When tetragonal Pd2ZnZr3 (space group P4mm, no. 99) is calculated with DFT (r2SCAN), the reflectance (450 nm) is 54 %, the reflectance (550 nm) is 54 %, the reflectance (633 nm) is 56 % and the reflectance (650 nm) is 57 %. When monoclinic AuIrLa2 (space group P21/m, no. 11) is calculated with DFT (r2SCAN), the reflectance (450 nm) is 51 %, the reflectance (550 nm) is 47 %, the reflectance (633 nm) is 46 % and the reflectance (650 nm) is 46 %. When rhombohedral Al8MgY3 (space group R3m, no. 160) is calculated with DFT (r2SCAN), the reflectance (450 nm) is 60 %, the reflectance (550 nm) is 65 %, the reflectance (633 nm) is 63 % and the reflectance (650 nm) is 62 %. We ran DFT (r2SCAN) on Sr2Sc2Sn2O (space group I4/mmm) and found that its reflectance (450 nm) is 40 %, its reflectance (550 nm) is 41 %, its reflectance (633 nm) is 39 % and its reflectance (650 nm) is 38 %.